According to LDA, Cu3Au-type HfIr3 has a lowest Γ-point phonon frequency excluding acoustic modes (imaginary reported as negative) of 138.1 cm^-1.
At the PET-MAD-S 1.6 (machine-learned potential) level, F6 Hg1 Na3 in R3 (at 12 gigapascals) shows a lowest Γ-point phonon frequency excluding acoustic modes (imaginary reported as negative) of 101.7 cm^-1.
According to SevenNet-l3i5 (machine-learned potential), CaV2O6 in P4/mmm has a lowest Γ-point phonon frequency excluding acoustic modes (imaginary reported as negative) of -322.2 cm^-1.
According to GGA-PBEsol, H5 Ir1 Sr2 in I4mm has a lowest Γ-point phonon frequency excluding acoustic modes (imaginary reported as negative) of 112.9 cm^-1.